GaInZn3O6 (No. 160), (11-20) facet, GaInZn3O6-terminated, with GaInZn3O6 beneath | r2SCAN | E_surf 1.19 J/m^2